junction between BaTiO₃ and LaAl₀.₇₅Lu₀.₂₅O₃ (substrate: SrTiO₃(001))
functional: a dielectric-dependent hybrid+SOC
remark: this method failed a lab check: barrier for electrons
conduction band offset ΔE_c (positive if lower in the first layer): 2.862 eV

junction between Ge and Si₀.₇₁₈₇₅Ge₀.₂₈₁₂₅ (substrate: Ge(001))
functional: HSE06+SOC
conduction band offset ΔE_c (positive if lower in the first layer): -0.546 eV
valence band offset ΔE_v (positive if lower in the second layer): 0.386 eV
calculated bandgap of the first layer: 0.716 eV
calculated bandgap of the second layer: 0.556 eV

junction between InAs₀.₈₇₅P₀.₁₂₅ and InAs₀.₃₁₂₅P₀.₆₈₇₅ (substrate: InAs₀.₃₇₅P₀.₆₂₅(001))
functional: HSE06+SOC
conduction band offset ΔE_c (positive if lower in the first layer): 0.260 eV
valence band offset ΔE_v (positive if lower in the second layer): 0.293 eV
calculated bandgap of the first layer: 0.438 eV
calculated bandgap of the second layer: 0.991 eV

junction between Ge and Si₀.₁₈₇₅Ge₀.₈₁₂₅ (substrate: Si(001))
functional: HSE06+SOC
conduction band offset ΔE_c (positive if lower in the first layer): -0.094 eV
valence band offset ΔE_v (positive if lower in the second layer): 0.209 eV
calculated bandgap of the first layer: 0.455 eV
calculated bandgap of the second layer: 0.571 eV

junction between GaN and Al₀.₃₁₂₅Ga₀.₆₈₇₅N (substrate: GaN(0001))
functional: HSE06+SOC
conduction band offset ΔE_c (positive if lower in the first layer): 0.332 eV
calculated bandgap of the first layer: 3.22 eV
calculated bandgap of the second layer: 3.80 eV

junction between CdS₀.₅₆₂₅Te₀.₄₃₇₅ and Hg₀.₅Zn₀.₅Te (substrate: ZnTe(001))
functional: HSE06+SOC
conduction band offset ΔE_c (positive if lower in the first layer): 0.109 eV
valence band offset ΔE_v (positive if lower in the second layer): -0.717 eV
calculated bandgap of the first layer: 1.29 eV
calculated bandgap of the second layer: 0.685 eV

GaAs/Al0.875Ga0.125As0.9375P0.0625 on GaAs(001)
functional: HSE06+SOC
conduction band offset ΔE_c (positive if lower in the first layer): 0.132 eV
valence band offset ΔE_v (positive if lower in the second layer): 0.546 eV
calculated bandgap of the first layer: 1.304 eV
calculated bandgap of the second layer: 1.982 eV

junction between Hg₀.₀₆₂₅Zn₀.₉₃₇₅Se and MgS (substrate: GaAs(110))
functional: HSE06+SOC
conduction band offset ΔE_c (positive if lower in the first layer): 0.762 eV
valence band offset ΔE_v (positive if lower in the second layer): 1.693 eV
calculated bandgap of the first layer: 2.078 eV
calculated bandgap of the second layer: 4.532 eV

junction between In₀.₇₅Al₀.₂₅P and InAs₀.₆₈₇₅P₀.₃₁₂₅ (substrate: InP(001))
functional: HSE06+SOC
conduction band offset ΔE_c (positive if lower in the first layer): -0.653 eV
valence band offset ΔE_v (positive if lower in the second layer): -0.475 eV
calculated bandgap of the first layer: 1.759 eV
calculated bandgap of the second layer: 0.631 eV

junction between In₀.₄₃₇₅Al₀.₅₆₂₅As and GaAs₀.₁₂₅Sb₀.₈₇₅ (substrate: InP(001))
functional: HSE06+SOC
conduction band offset ΔE_c (positive if lower in the first layer): 0.203 eV
valence band offset ΔE_v (positive if lower in the second layer): -1.072 eV
calculated bandgap of the first layer: 1.528 eV
calculated bandgap of the second layer: 0.659 eV

junction between Al₀.₈₁₂₅Ga₀.₁₈₇₅As and Ge (substrate: GaAs(110))
functional: HSE06+SOC
remark: this method failed a lab check: barrier for electrons
conduction band offset ΔE_c (positive if lower in the first layer): -0.118 eV

junction between InP and In₀.₆₂₅Ga₀.₃₇₅As (substrate: InAs₀.₁₂₅P₀.₈₇₅(110))
functional: HSE06+SOC
conduction band offset ΔE_c (positive if lower in the first layer): -0.347 eV
valence band offset ΔE_v (positive if lower in the second layer): -0.452 eV
calculated bandgap of the first layer: 1.33 eV
calculated bandgap of the second layer: 0.534 eV

junction between Cd₀.₇₅Mg₀.₂₅Te and Cd₀.₈₇₅Mg₀.₁₂₅Te (substrate: CdTe(001))
functional: HSE06+SOC
conduction band offset ΔE_c (positive if lower in the first layer): -0.114 eV
valence band offset ΔE_v (positive if lower in the second layer): -0.078 eV
calculated bandgap of the first layer: 1.643 eV
calculated bandgap of the second layer: 1.450 eV

junction between KTa₀.₅Nb₀.₅O₃ and KTaO₃ (substrate: SrTiO₃(001))
functional: a dielectric-dependent hybrid+SOC
remark: this method failed a lab check: barrier for electrons
conduction band offset ΔE_c (positive if lower in the first layer): 0.378 eV

Si/Si0.5Ge0.5 on Si0.5Ge0.5(110)
functional: HSE06+SOC
conduction band offset ΔE_c (positive if lower in the first layer): 0.300 eV
valence band offset ΔE_v (positive if lower in the second layer): -0.284 eV
calculated bandgap of the first layer: 0.975 eV
calculated bandgap of the second layer: 0.991 eV
observed: the interface of Si with Si0.5Ge0.5: conduction band offset = 165 meV (Si0.5Ge0.5's edge is the higher, film, strain-symmetrized pseudomorphic superlattice, approximate, temperature-dependent I-V transport), valence band offset = 360 meV, or 0.36 eV (Si0.5Ge0.5's edge is the higher, film, strained, on unstrained Si (y = 0), error 60 meV, in situ x-ray photoemission)

junction between Cd₀.₆₂₅Mg₀.₃₇₅S and ZnS₀.₀₆₂₅Se₀.₃₇₅Te₀.₅₆₂₅ (substrate: GaAs(001))
functional: HSE06+SOC
conduction band offset ΔE_c (positive if lower in the first layer): 0.690 eV
valence band offset ΔE_v (positive if lower in the second layer): -1.657 eV
calculated bandgap of the first layer: 2.828 eV
calculated bandgap of the second layer: 1.861 eV

junction between SrGeO₃ and La₀.₅Bi₀.₅AlO₃ (substrate: La₀.₅Bi₀.₅AlO₃(001))
functional: a dielectric-dependent hybrid+SOC
remark: this method failed a lab check: barrier for electrons
conduction band offset ΔE_c (positive if lower in the first layer): 1.99 eV

junction between In₀.₅Al₀.₅As and In₀.₇₅Ga₀.₂₅As (substrate: InAs₀.₀₆₂₅P₀.₉₃₇₅(001))
functional: HSE06+SOC
conduction band offset ΔE_c (positive if lower in the first layer): -0.642 eV
valence band offset ΔE_v (positive if lower in the second layer): -0.320 eV
calculated bandgap of the first layer: 1.407 eV
calculated bandgap of the second layer: 0.445 eV

junction between In₀.₅₆₂₅Al₀.₄₃₇₅As and In₀.₄₃₇₅Al₀.₅₆₂₅As (substrate: InP(001))
functional: HSE06+SOC
conduction band offset ΔE_c (positive if lower in the first layer): 0.169 eV
valence band offset ΔE_v (positive if lower in the second layer): 0.0661 eV
calculated bandgap of the first layer: 1.29 eV
calculated bandgap of the second layer: 1.53 eV

junction between Hg₀.₂₅Zn₀.₇₅S and ZnS₀.₃₇₅Se₀.₆₂₅ (substrate: ZnS₀.₈₇₅Se₀.₁₂₅(001))
functional: HSE06+SOC
conduction band offset ΔE_c (positive if lower in the first layer): 0.643 eV
valence band offset ΔE_v (positive if lower in the second layer): -0.326 eV
calculated bandgap of the first layer: 2.31 eV
calculated bandgap of the second layer: 2.62 eV

junction between GaSb and AlAs₀.₁₈₇₅Sb₀.₈₁₂₅ (substrate: GaSb(110))
functional: HSE06+SOC
conduction band offset ΔE_c (positive if lower in the first layer): 0.352 eV
valence band offset ΔE_v (positive if lower in the second layer): 0.543 eV
calculated bandgap of the first layer: 0.593 eV
calculated bandgap of the second layer: 1.489 eV

Si0.65625Ge0.21875Sn0.125/Ge on Si0.65625Ge0.21875Sn0.125(001)
functional: HSE06+SOC
conduction band offset ΔE_c (positive if lower in the first layer): 0.287 eV
valence band offset ΔE_v (positive if lower in the second layer): -0.374 eV
calculated bandgap of the first layer: 0.797 eV
calculated bandgap of the second layer: 0.710 eV

junction between In₀.₃₁₂₅Al₀.₆₂₅Ga₀.₀₆₂₅As₀.₀₆₂₅P₀.₉₃₇₅ and GaAs (substrate: GaAs(001))
functional: HSE06+SOC
conduction band offset ΔE_c (positive if lower in the first layer): -0.050 eV
valence band offset ΔE_v (positive if lower in the second layer): -0.737 eV
calculated bandgap of the first layer: 2.091 eV
calculated bandgap of the second layer: 1.304 eV

junction between InP and In₀.₃₁₂₅Al₀.₁₂₅Ga₀.₅₆₂₅As (substrate: InP(110))
functional: HSE06+SOC
conduction band offset ΔE_c (positive if lower in the first layer): -0.175 eV
valence band offset ΔE_v (positive if lower in the second layer): -0.448 eV
calculated bandgap of the first layer: 1.384 eV
calculated bandgap of the second layer: 0.761 eV